Crystal; Space group; Method; Remark; Result
Zr3Fe2Si3; Cmcm; r²SCAN; metallic, and in good metals electrons carry most of the heat; "B/G 1.56; compressional wave velocity 6.68 km s⁻¹; transverse sound velocity 3.93 km s⁻¹; vm 4.36 km s⁻¹; Debye temp. 515 K; minimum lattice thermal conductivity 1.3 W m-1 K-1"
RbCeNiF6; P-31c; r2SCAN+U shifted to the HSE06 gap; -; "long-wavelength refractive index 1.42; high-frequency relative permittivity 2.02; n at 589 nm 1.43; long-wavelength birefringence 0.028; Δn(589 nm) 0.029; Abbe's number 84"